Computed values

monoclinic Ta$_{2}$CoAs (P2$_{1}$/m) was studied in r2SCAN, where its T$_{Curie}$ equals 93 K, its mean-field critical temperature equals 133 K, its paramagnetic Curie temperature θ$_{p}$ equals 133 K and its bandwidth of spin-wave excitations equals 182 meV.
Within r2SCAN, tetragonal strontium peroxide (P4$_{2}$/mnm) is found to have an electron density-of-states effective mass of 11 m_0, an effective conduction band density of states (300 K) of 9.4e+20 cm^-3, an energy separation to the next conduction band of 0.00 eV, a m$_{h}$* of 2.7 m_0, a m$_{h}$* (DOS) of 10 m_0 and an effective density of states in the valence band at 300 K of 8.1e+20 cm^-3.
Within SevenNet-l3i5 (machine-learned potential), WCuAl (P3112) (remark: without LO-TO splitting) is found to have a highest phonon wavenumber at q = 0 (without LO–TO splitting) of 377 cm^-1.
Within r2SCAN+U, BiWO4 (Cmcm) is found to have a C11 of 455 GPa, a C12 of 78.1 GPa, a C13 of 106 GPa, a C22 of 188 GPa, a C23 of 62.6 GPa and a C33 of 213 GPa.
Within r2SCAN+rVV10, monoclinic C$_{14}$H$_{10}$F$_{2}$N$_{2}$ (P2$_{1}$/c) is found to have a bulk modulus K of 13 GPa.
Within r2SCAN, orthorhombic NaTmGeO$_{4}$ (Pnma) is found to have an average phonon frequency of the Na atoms of 207 cm^-1, an average phonon frequency of the Tm atoms of 139 cm^-1, an average phonon frequency of the Ge atoms of 301 cm^-1 and an average phonon frequency of the O atoms of 450 cm^-1.
Within r2SCAN, MoGa (P4/nmm) is found to have a CIELAB lightness of 77, a CIELAB red-green coordinate a* of 2, a b* of -5 and a C* (CIELAB color) of 5.
tetragonal Ni$_{3}$Pt$_{5}$Si$_{4}$ (I$\bar{4}$2m) (I-42m order with 58% unlike pairs) was studied in LDA, where its calculated VBM–CBM gap equals 0.0 eV.
Within HISS, TaRuCu3Pt (Cm) (Cm order with 33% unlike pairs) is found to have a calculated VBM–CBM gap of 0.0 eV.
iridium(111) on top of magnesium fluoride (101) was studied in r2SCAN+rVV10 (remark: this method failed a lab check: a work of adhesion's change between two substrates), where its ideal work of separation equals 0.54 J/m^2, its work of adhesion (limited to the metal's work of cohesion) equals 0.54 J/m^2 and its Young's contact angle equals 144 deg.
The (111) facet of cubic TiMnIrGe (F$\bar{4}$3m) (terminated by Ti over Ir, from the bulk band edges) was studied in HSE06, where its surface ionization potential (IP) equals 3.5 eV.
Within r2SCAN, rhombohedral Nd$_{2}$Co$_{15}$Ga$_{2}$ (R$\bar{3}$m) is found to have a Nd 5d partial density of states at the Fermi level per eV per Nd atom of 0.36, a Co 3d partial density of states at the Fermi level per eV per Co atom of 0.65, a Ga 4s partial density of states at the Fermi level per eV per Ga atom of 0.039 and a Ga 4p partial density of states at the Fermi level per eV per Ga atom of 0.27.
Within r2SCAN, orthorhombic Sc$_{2}$Rh$_{3}$Ir$_{3}$ (Pmmm) is found to have a rigidity modulus of 108 GPa, an E-modulus of 280 GPa, a Poisson's ratio ν of 0.30, a crystallographic density D$_{x}$ of 13.6 g/cm^3, a B of 234 GPa and a universal anisotropy index A^U of 0.93.
The (10$\bar{1}$1) facet of hexagonal Pr$_{2}$IrSi$_{3}$ (P6/mmm) was studied in r2SCAN, where its surface energy equals 1.4 J/m^2.
Within r2SCAN, tetragonal Ca$_{5}$Ag$_{2}$Ga (I4/mcm) is found to have a cell volume per atom of 29 Å³/atom.
Electrons in MgAgSb (F-43m) was studied in r2SCAN + SOC (remark: The undoped crystal's own electrons and holes change the coefficient by 10 μV/K or more up to 10²¹ per cm³ at 300 K, up to 10²¹ at 600 K and up to 10²¹ at 900 K, and the second set's often at heavier doping and lower temperature too. Those values hang on the overlap, and on giving electrons and holes the same relaxation time. r2SCAN can close a real gap. HSE06 gives these bands no gap), where its S at carrier concentration 1e+18 cm⁻³ and T = 900 K equals 0 μV K⁻¹, its S at carrier concentration 1e+19 cm⁻³ and T = 900 K equals 0 μV K⁻¹, its S at carrier concentration 1e+20 cm⁻³ and T = 900 K equals -2 μV K⁻¹ and its S at carrier concentration 1e+21 cm⁻³ and T = 900 K equals -23 μV K⁻¹.
rhombohedral MgLa$_{2}$TiO$_{6}$ (R$\bar{3}$) was studied in HSE06+BSE (remark: doubtful), where its electron–hole binding energy of the lowest direct excitonic state equals 0.712 eV, its optical gap (lowest bright exciton) equals 4.336 eV and its n(589 nm) with excitonic effects equals 2.285.
Within r2SCAN, CsCl-type LiAg (Pm-3m) is found to have a phonon energy at 50% accumulation of the 77 K electrical resistivity of 6.6 meV.
Within AK13, trigonal MgCd$_{3}$SeTe$_{3}$ (P3m1) is found to have an electron effective mass of 0.26 m_0.
Within r2SCAN, orthorhombic Rh$_{6}$Ga$_{5}$Si (Immm) is found to have an ω$_{p}$ of 5.47 eV, an rms band velocity at the Fermi level of 7.00 ×10⁵ m/s, a ρ·λ of 12.3 ×10⁻¹⁶ Ω m², a smallest intraband plasma frequency of 4.65 eV, a largest principal value of ω$_{p}$ of 6.82 eV and a figure of merit ρλ along the optimal transport axis of 7.56 ×10⁻¹⁶ Ω m².
Within r2SCAN with HSE06 band edges, the Ni$_{\mathrm{V}}$ defect in monoclinic strontium pyrovanadate (C2/m) is found to have a 0–0 transition energy for electron capture starting from charge state 0 of 2.67 eV, a reorganization energy for electron capture by the q = 0 defect of 0.69 eV, a mean energy of the phonons coupled to electron capture by a center of charge 0 of 72 meV, a lower bound on the HR factor for electron capture at charge 0 of 9.6, a classical barrier for electron capture by multiphonon emission at a center of charge 0 of 1.42 eV and a luminescence band maximum for radiative capture of an electron by the defect with charge 0 of 1.98 eV.
Hf3Ni2Si4 (C2/m) was studied in PET-OMat-S (machine-learned potential), where its bulk modulus K equals 166 GPa.
The v$_{\mathrm{Ag}}^{0}$ defect in orthorhombic AgSn$_{5}$ (Fmmm) (24-atom cell, Ag-rich) was studied in PBEsol, where its E$_{f}$ equals 0.2 eV.
CaCoAgGe (P4/nmm) was studied in r2SCAN, where its B equals 55.8 GPa.
orthorhombic Ba$_{3}$Pt$_{2}$In$_{9}$ (Immm) was studied in r2SCAN, where its small-sphere absorption in water over the 400–700 nm range equals 17 μm²/μm³ and its small-sphere absorption in water over the 700–1350 nm range equals 5.1 μm²/μm³.
Within r2SCAN, ScPt8 (I4/mmm) is found to have a C11 of 375 GPa, a C12 of 158 GPa, a C13 of 205 GPa, a C33 of 329 GPa, a C44 of 110 GPa and a C66 of 65.3 GPa.
Zn$_{\mathrm{Ga}}$–Al$_{\mathrm{Ga}}$ in monoclinic IGZO (P2/m) (an ordered alloy) was studied in HSE06, where its total spin moment for q = 0 equals 1 μ_B and its total spin moment for q = -1 equals 0 μ_B.
Within r2SCAN, monoclinic IrO$_{2}$F (Cc) is found to have a C11 of 193 GPa, a C12 of -6.4 GPa, a C13 of 70.5 GPa, a C22 of 131 GPa, a C23 of 70.7 GPa and a C33 of 181 GPa.
orthorhombic AgTa$_{3}$O$_{8}$ (Ibam) was studied in r2SCAN, where its ΔH$_{f}$ equals -2.7 eV atom⁻¹.
Ag(111) on PbO(001) (litharge structure) was studied in r2SCAN+rVV10 (remark: this method failed a lab check: a work of adhesion's change between two substrates), where its ideal work of separation equals 0.580 J/m^2, its work of adhesion (limited to the metal's work of cohesion) equals 0.581 J/m^2 and its Young's contact angle equals 122 deg.
The v$_{\mathrm{Au}}^{0}$ defect (site 4 of 7) in orthorhombic Au$_{14}$CuGe (Amm2) (32-atom cell) was studied in MS-B86bl, where its DOS within ~0.4 eV of E$_{F}$ equals 0.331 states/eV per atom.
Within r2SCAN+rVV10, the titanium monosilicide (210)/copper(100) interface, lattice match 2 is found to have an ideal work of separation of 3.18 J/m^2, a shortest interatomic distance across the interface of 2.32 Å and a junction contact potential of -0.174 eV.